Task: estimate the r²SCAN+rVV10 result for F-43m GaN(110) on Pnma NdGaO3(001).
Answer: work of separation 2.60 J m-2, shortest distance across the interface 1.87 angstrom and interface dipole barrier 0.46 eV

Task: estimate the r²SCAN result for ScPd (Cmcm).
Answer: scandium 3d density of states at the Fermi energy per eV per scandium atom 0.82 and palladium 4d density of states at the Fermi energy per eV per palladium atom 0.11

Q: What does r²SCAN+rVV10 with HSE06 band edges give for SnSe(100) (Pnma)/LaCuO2(11-20)?
A: The valence band offset of SnSe with respect to LaCuO2 is 1.21 eV and the conduction band offset of SnSe with respect to LaCuO2 is -1.62 eV.

Task: estimate the r²SCAN+rVV10 result for LiBr(100) on top of KNdTe2(0001), coincidence cell 2.
Answer: work of separation 0.163 J m-2, shortest distance across the interface 3.35 angstrom and interface dipole barrier 0.398 eV

Task: estimate the r²SCAN result for ZrCrSi (I4/mmm).
Answer: main component V_zz of the EFG tensor at Zr -1.43 ×10²¹ V/m², zirconium electric field gradient (EFG) asymmetry parameter 0.00, Zr NQCC (absolute value) 6.07 MHz, highest-frequency Zr NQR line 1.82 MHz, main component V_zz of the EFG tensor at Cr -0.14 ×10²¹ V/m² and chromium electric field gradient (EFG) asymmetry parameter 0.64

Task: estimate the r²SCAN+rVV10 shifted to the HSE06 gap result for C10H8Cl2O4 (P-1).
Answer: direct absorption onset at α = 1 μm⁻¹ 4.38 eV, calculated absorption onset energy minus bandgap 0.02 eV, direct absorption onset at α = 10 μm⁻¹ 4.41 eV, direct absorption coefficient at 589 nm 0.00 per μm and η_max of an ideal 0.5 μm thick solar cell (direct transitions only) 0.0 %

Q: What does GGA-PBEsol give for FePdNi4 (P-3m1) (1 + 1 superlattice)?
A: The mass density is 9.671 g/cm^3, the mean NN distance is 2.471 angstrom, the a-axis lattice constant is 2.536 angstrom, the c-axis length is 12.24 angstrom, the mean bond length at the Pd site for 12-fold coordination is 2.576 angstrom and the mean bond length at the Fe site for 12-fold coordination is 2.500 angstrom.

Q: What does r²SCAN give for the (110) facet of A15 Nb3Ge?
A: The surface energy per unit area is 2.05 J m-2.

Q: What does r²SCAN+U give for RbBaMnO4 (Pnma) (remark: the magnetic order is undecided)?
A: The maximum magnetic moment on an individual atom is 1.53 μ_B, the spontaneous magnetization is 0.19 T and the E(lowest non-FM order) − E(FM) is 0.0 meV per magnetic atom.

Q: What does r²SCAN+rVV10 give for MnScInSe3 (Cmcm)?
A: The Sc NQCC (absolute value) is 11.4 MHz, the highest-frequency Sc NQR line is 2.44 MHz, the main component V_zz of the EFG tensor at In is -2.10 ×10²¹ V/m², the indium electric field gradient (EFG) asymmetry parameter is 0.67, the In NQCC (absolute value) is 39.1 MHz and the highest-frequency In NQR line is 6.28 MHz.

Q: What does HSE06 give for TlBiS4 (P4/nbm)?
A: The calculated E_gap is 0.79 eV.

Q: What does r²SCAN give for KNaLaTaO5 (P4/nmm) (300 K)?
A: The lattice heat conductivity is 2.6 W/(m K), the lattice thermal conductivity without isotope scattering is 2.6 W/(m K), the κ_lat (grain size 100 nm) is 2.0 W/(m K), the phonon thermal diffusivity D_ph is 1.2 mm²/s, the isochoric volumetric heat capacity is 2.19 MJ/(m³ K) and the heat-capacity-weighted anharmonic phonon linewidth as a percentage of frequency is 3.6.

Task: estimate the r²SCAN result for ScGa5As (Cm).
Answer: magnetization M 0.00 μB/atom

Task: estimate the LDA result for Ta2WMoC4 (P3m1).
Answer: calculated E_gap 0.00 eV

Q: What does r²SCAN give for Th2Tl (I4/mcm)?
A: The ρ (I ∥ a) at 300 K is 55 μΩ-cm and the c-axis resistivity at 300 K is 33 μΩ-cm.

Task: estimate the a learned potential result for La20.1Si10.6Al7.2O62.1 glass.
Answer: ρ 4.777 g/cm^3, number density n 67.287 atoms/nm³ and average cation coordination number 5.717

Task: estimate the HISS result for C6H12N2S4 (P-1) (at a pressure of 1 GPa) (remark: doubtful).
Answer: electron effective mass 0.58 mₑ

Task: estimate the r²SCAN+rVV10 result for Sr2BiGaS5 (Cmc2_1) (600 K).
Answer: lattice heat conductivity 0.93 W/(m K), lattice thermal conductivity without isotope scattering 0.93 W/(m K), κ_lat (grain size 100 nm) 0.81 W/(m K), phonon thermal diffusivity D_ph 0.55 mm²/s, isochoric volumetric heat capacity 1.68 MJ/(m³ K) and heat-capacity-weighted anharmonic phonon linewidth as a percentage of frequency 5.6

Q: What does r²SCAN+U+rVV10 give for MgMnCl4 (R-3m)?
A: The ΔH_f is -1.89 eV per atom.

Q: What does r²SCAN give for Ta6AlSn (Pm-3)?
A: The small-sphere absorption in water over the 400–700 nm range is 12 μm²/μm³ and the small-sphere absorption in water over the 700–1350 nm range is 4.9 μm²/μm³.

Task: estimate the r²SCAN+U and HSE06 result for ZnFeO(PO4) (Cc) (remark: signs depend on the cell's orientation).
Answer: piezoelectric coefficient d31 -1.2 pC/N, piezoelectric coefficient d32 4.8 pC/N, piezoelectric coefficient d33 -13.4 pC/N and piezoelectric coefficient d35 15.3 pC/N

Q: What does HSE03 give for Pt7Ni5 (P2/m)?
A: The density of electronic states g(E) within roughly 0.4 eV on either side of the Fermi level is 0.474 states/eV per atom, the spin polarization P close to the Fermi level is -18.83 % and the maximum local spin moment is 1.301 μ_B.

Q: What does r²SCAN+rVV10 give for BaNd2S4 (Pnma)?
A: The density of states effective mass for electrons is 0.59 mₑ, the effective DOS N_c (T = 300 K) is 1.1e+19 cm⁻³, the spacing of the two lowest CBs is 0.28 eV, the hole mass is 1.1 mₑ, the density of states effective mass of holes is 1.2 mₑ and the valence-band effective DOS at 300 K is 3.2e+19 cm⁻³.

Task: estimate the HSE06 result for the F vacancy (V(F)) in YF3 (P-3c1) (on the 12g position, fractional coordinates 0.07, 0.37, 0.92) (remark: further charges may be stable).
Answer: charge-state transition level (0/+) referenced to the VBM 7.97 eV, charge-state transition level (0/+) under the CBM 2.05 eV, charge-state transition level (-/0) referenced to the VBM 7.98 eV and charge-state transition level (-/0) under the CBM 2.04 eV